First-principles data

Formula, Space group, Theory, Remark, Result, experiment
Ba5In2NbO10, P4/mmm, r2SCAN meta-GGA, -, calculated density 6.32 g/cm^3; signed distance to the hull of all other phases (positive above) 77 meV per atom; atomisation energy per atom 5.42 eV/atom; DOS(EF) 0.06 per eV per atom, -
LuCuSb₂, "P4/nmm, #129", r2SCAN meta-GGA, -, calculated density 9.10 g/cm^3, -
In₂Ti₂O₇, "C2/m, #12", r2SCAN meta-GGA, -, calculated density 4.82 g/cm^3; signed distance to the hull of all other phases (positive above) 33 meV per atom; atomisation energy per atom 5.72 eV/atom, -
Ba₄CuSb₃O₁₂, "Im3̄m, #229", r2SCAN meta-GGA, -, calculated density 6.90 g/cm^3, -
SrMgIn₂, "Pnma, #62", r²SCAN+rVV10, -, calculated density 5.16 g/cm^3; signed distance to the hull of all other phases (positive above) 20 meV per atom; atomisation energy per atom 2.71 eV/atom; DOS(EF) 0.31 per eV per atom, -
ordered Hf₀.₅Zr₀.₅Ni, "Amm2, #38", r2SCAN meta-GGA, -, calculated density 9.89 g/cm^3; signed distance to the hull of all other phases (positive above) 1 meV per atom; atomisation energy per atom 5.82 eV/atom; DOS(EF) 0.50 per eV per atom, -
α-ZnP₂, "P4₃2₁2, #96", r2SCAN meta-GGA, -, calculated density 3.59 g/cm^3; signed distance to the hull of all other phases (positive above) -122 meV per atom; atomisation energy per atom 3.08 eV/atom, density = 3.51 g/cm³ (tetragonal)
Ag₄Ni₃O₈, "C2/m, #12", r²SCAN+U+rVV10, -, calculated density 7.13 g/cm^3; signed distance to the hull of all other phases (positive above) 151 meV per atom; DOS(EF) 0.24 per eV per atom, -
Y₂Pd₂O₇, "Fd3̄m, #227", r2SCAN meta-GGA, -, calculated density 6.40 g/cm^3; signed distance to the hull of all other phases (positive above) -116 meV per atom; atomisation energy per atom 5.44 eV/atom, -
C2GeSi9, P3m1, r2SCAN meta-GGA, -, calculated density 2.840 g/cm^3; mean nearest-neighbour (NN) spacing 2.138 Å; lattice parameter along the a axis 3.604 Å; lattice parameter c 18.16 Å; average C-site bond length (4 nearest neighbors) 2.104 Å, -
Y₂SbO₂, "I4/mmm, #139", r2SCAN meta-GGA, -, calculated density 5.61 g/cm^3; signed distance to the hull of all other phases (positive above) -20 meV per atom; atomisation energy per atom 6.27 eV/atom; DOS(EF) 0.13 per eV per atom, -
WSeS, "P3̄m1, #164", r²SCAN+D4, -, calculated density 8.37 g/cm^3; signed distance to the hull of all other phases (positive above) 11 meV per atom, -
Ba₄P₂O, "Cmce, #64", r²SCAN+rVV10, -, calculated density 4.74 g/cm^3, -
orthoferrite TbFeO₃, -, r²SCAN+U, -, calculated density 7.69 g/cm^3; signed distance to the hull of all other phases (positive above) -19 meV per atom, density = 7.66 g/cm³ (orthorhombic perovskite)
Fe₁₄GaSi, "P4/mmm, #123", r2SCAN meta-GGA, -, calculated density 7.63 g/cm^3; signed distance to the hull of all other phases (positive above) 64 meV per atom; atomisation energy per atom 4.59 eV/atom; DOS(EF) 0.49 per eV per atom, -
boron subarsenide (B₆As), -, r2SCAN meta-GGA, -, calculated density 3.60 g/cm^3; signed distance to the hull of all other phases (positive above) -180 meV per atom; atomisation energy per atom 5.93 eV/atom, "density = 3.583 g/cm³ (boron carbide type, rhombohedral, 300 K, X-ray)"
amorphous Si₃₂Te₆₃Se₅, -, r²SCAN+rVV10, a learned potential made the glass, mass density (ρ) 4.329 g/cm^3; elastic modulus 16.419 GPa; average CN 2.650; bond length (mean) 2.528 Å; energy of formation ΔEf -0.010 eV/atom, -
amorphous 48.1In₂O₃·32.6GeO₂·19.3ZnO, -, r²SCAN+rVV10, a learned potential made the glass, mass density (ρ) 6.21 g/cm^3, -
Ba3AgTa2O9, C2/m, r2SCAN meta-GGA, elastically unstable, calculated density 7.84 g/cm^3, -
Zr₂NbGe₂, "P4/mbm, #127", r2SCAN meta-GGA, -, calculated density 7.55 g/cm^3; signed distance to the hull of all other phases (positive above) 17 meV per atom; atomisation energy per atom 5.95 eV/atom; DOS(EF) 0.38 per eV per atom, -
amorphous 78.8SiO₂·7.9Al₂O₃·7.9Y₂O₃·5.5B₂O₃, -, r²SCAN+rVV10, a learned potential made the glass, mass density (ρ) 2.70 g/cm^3, -
CaNiScO₄, "Pnma, #62", r²SCAN+U, -, calculated density 3.75 g/cm^3; signed distance to the hull of all other phases (positive above) 88 meV per atom, -
Na2Ag2TiS4, I-42m, r²SCAN+rVV10, elastically unstable, calculated density 3.34 g/cm^3, -
SrGa2Sb2, P63/mmc, r²SCAN+rVV10, -, calculated density 5.37 g/cm^3; signed distance to the hull of all other phases (positive above) 14 meV per atom; atomisation energy per atom 3.30 eV/atom; DOS(EF) 0.01 per eV per atom, -
BaGaAlO4, C2, r2SCAN meta-GGA, -, calculated density 4.60 g/cm^3; signed distance to the hull of all other phases (positive above) 14 meV per atom; atomisation energy per atom 5.71 eV/atom, -
KSr₂Ti₂OsO₉, "P4mm, #99", r²SCAN+U, -, calculated density 5.94 g/cm^3; signed distance to the hull of all other phases (positive above) 15 meV per atom, -
amorphous Co₈₈Ta₁₂, -, r2SCAN meta-GGA, a learned potential made the glass, mass density (ρ) 10.430 g/cm^3; average CN 12.595; bond length (mean) 2.560 Å; energy of formation ΔEf 0.076 eV/atom, -
CuGePSe, "R3m, #160", r2SCAN meta-GGA, -, calculated density 5.02 g/cm^3; signed distance to the hull of all other phases (positive above) 24 meV per atom; atomisation energy per atom 3.62 eV/atom; DOS(EF) 0.12 per eV per atom, -
AlTa₃N₄, "Pm3̄m, #221", r2SCAN meta-GGA, -, calculated density 12.57 g/cm^3; signed distance to the hull of all other phases (positive above) 570 meV per atom; atomisation energy per atom 6.68 eV/atom; DOS(EF) 0.44 per eV per atom, -
melilite-type Ba₂CoSi₂O₇, -, r²SCAN+U, -, calculated density 4.53 g/cm^3; signed distance to the hull of all other phases (positive above) -18 meV per atom, -
SrCoO₃, "C2/c, #15", r²SCAN+U, elastically unstable, calculated density 5.34 g/cm^3, "SrCoO3 (perovskite, Pm-3m): density = 5.605 g/cm³ (from unit-cell volume)"
L21 Ni₂TaAl, -, r2SCAN meta-GGA, -, calculated density 10.34 g/cm^3; signed distance to the hull of all other phases (positive above) 13 meV per atom; atomisation energy per atom 5.69 eV/atom; DOS(EF) 0.51 per eV per atom, -